At the r²SCAN+U level, MgMn8Si10O30 (P1) shows an effective density of states in the valence band at room temperature of 2.3e+20 per cm³, an energy separation to the next valence band of the same spin of 0.35 eV and a splitting between the highest spin-up and highest spin-down valence states of 0.62 eV.
At the r²SCAN+U+rVV10 level, Tl2VBr4 (Pbam) shows an effective density of states in the valence band at room temperature of 5.4e+19 per cm³, an energy separation to the next valence band of the same spin of 0.00 eV and a splitting between the highest spin-up and highest spin-down valence states of 1.20 eV.
At the r²SCAN+U level, Y4MgMn3O12 (P-1) shows an effective density of states in the valence band at room temperature of 3.4e+19 per cm³, an energy separation to the next valence band of the same spin of 0.15 eV and a splitting between the highest spin-up and highest spin-down valence states of 1.87 eV.
According to r²SCAN+rVV10, Cs3Eu2I2Br5 (I4/mmm) has an effective density of states in the valence band at room temperature of 1.2e+21 per cm³ and an energy separation to the next valence band of the same spin of 0.00 eV.
At the r²SCAN+U level, SrNiReO6 (C2) shows an effective density of states in the valence band at room temperature of 3.8e+20 per cm³, an energy separation to the next valence band of the same spin of 0.51 eV and a splitting between the highest spin-up and highest spin-down valence states of 0.33 eV.
At the r²SCAN+U level, CrSnO4 (C2/m) shows an effective density of states in the valence band at room temperature of 4.5e+19 per cm³, an energy separation to the next valence band of the same spin of 0.64 eV and a splitting between the highest spin-up and highest spin-down valence states of 0.48 eV.
According to r2SCAN meta-GGA, CaLaPuN3 (P2_1/m) has an effective density of states in the valence band at room temperature of 6.9e+19 per cm³, an energy separation to the next valence band of the same spin of 0.00 eV and a splitting between the highest spin-up and highest spin-down valence states of 0.96 eV.
At the r²SCAN+rVV10 level, CsK2PtO2 (Pnnm) shows an effective density of states in the valence band at room temperature of 8.4e+20 per cm³, an energy separation to the next valence band of the same spin of 0.00 eV and a splitting between the highest spin-up and highest spin-down valence states of 0.26 eV.
At the r2SCAN meta-GGA level, GdGeSbO6 (P312) shows an effective density of states in the valence band at room temperature of 9.7e+20 per cm³, an energy separation to the next valence band of the same spin of 0.00 eV and a splitting between the highest spin-up and highest spin-down valence states of 0.02 eV.
According to r2SCAN meta-GGA, RbK2Gd(AsO4)2 (P-3m1) has an effective density of states in the valence band at room temperature of 1.9e+20 per cm³, an energy separation to the next valence band of the same spin of 0.08 eV and a splitting between the highest spin-up and highest spin-down valence states of 0.07 eV.
According to r2SCAN meta-GGA, Gd3CoAlS7 (P6_3) has an effective density of states in the valence band at room temperature of 6.4e+19 per cm³, an energy separation to the next valence band of the same spin of 0.01 eV and a splitting between the highest spin-up and highest spin-down valence states of 0.26 eV.
According to r²SCAN+U, MgFeSnF6 (C2) has an effective density of states in the valence band at room temperature of 6.7e+20 per cm³, an energy separation to the next valence band of the same spin of 1.15 eV and a splitting between the highest spin-up and highest spin-down valence states of 0.90 eV.
At the r²SCAN+rVV10 level, Rb4YNp3S8 (R-3m) shows an effective density of states in the valence band at room temperature of 7e+19 per cm³, an energy separation to the next valence band of the same spin of 0.00 eV and a splitting between the highest spin-up and highest spin-down valence states of 2.18 eV.
According to r²SCAN+U, ZnIn2CrF6 (I4/mmm) has an effective density of states in the valence band at room temperature of 9e+19 per cm³, an energy separation to the next valence band of the same spin of 1.02 eV and a splitting between the highest spin-up and highest spin-down valence states of 1.44 eV.
According to r²SCAN+rVV10, orthorhombic rhenium hexafluoride has an effective density of states in the valence band at room temperature of 1.1e+21 per cm³ and an energy separation to the next valence band of the same spin of 0.00 eV.
At the r²SCAN+U+rVV10 level, vanadium tetrafluoride (Cmmm) shows an effective density of states in the valence band at room temperature of 1.9e+21 per cm³, an energy separation to the next valence band of the same spin of 1.97 eV and a splitting between the highest spin-up and highest spin-down valence states of 1.94 eV.
According to r2SCAN meta-GGA, CuPtF6 (P-1) has an effective density of states in the valence band at room temperature of 1.2e+21 per cm³, an energy separation to the next valence band of the same spin of 0.00 eV and a splitting between the highest spin-up and highest spin-down valence states of 0.47 eV.
According to r²SCAN+U, RbNiSbF6 (P3) has an effective density of states in the valence band at room temperature of 5.9e+20 per cm³, an energy separation to the next valence band of the same spin of 0.91 eV and a splitting between the highest spin-up and highest spin-down valence states of 0.06 eV.
At the r2SCAN meta-GGA level, RaEu2PdO5 (P4/mbm) shows an effective density of states in the valence band at room temperature of 4.5e+20 per cm³, an energy separation to the next valence band of the same spin of 0.00 eV and a splitting between the highest spin-up and highest spin-down valence states of 0.30 eV.
According to r2SCAN meta-GGA, CuZn(SeO3)2 (P2_1/c) has an effective density of states in the valence band at room temperature of 2.4e+20 per cm³, an energy separation to the next valence band of the same spin of 0.00 eV and a splitting between the highest spin-up and highest spin-down valence states of 0.13 eV.
At the r2SCAN meta-GGA level, YCrNpO6 (P-31c) shows an effective density of states in the valence band at room temperature of 1.3e+20 per cm³, an energy separation to the next valence band of the same spin of 0.00 eV and a splitting between the highest spin-up and highest spin-down valence states of 1.27 eV.